First-principles data

1. Mg3BiRb2F12 (space group R-3m, no. 166): HSE06 calculated least direct gap 2.63 eV, calculated band gap with spin-orbit coupling 1.43 eV
2. NbSb2 (niobium diantimonide) (space group C2/m, no. 12), (10-1) facet, terminated by Sb over Sb and Nb: r2SCAN surface energy 0.89 J/m2
3. Sc3Cd2In (space group P4/mmm): HSE06 (remark: doubtful: it includes the strain energy of another functional's geometry) energy of formation -0.38 eV/atom
4. IrCo4Ta (space group F-43m, no. 216): r²SCAN+SOC orbital moments (spins along a, Ta) -0.006 μB, orbital moments (spins along a, Co) 0.064 μB, orbital moments (spins along a, Ir) 0.081 μB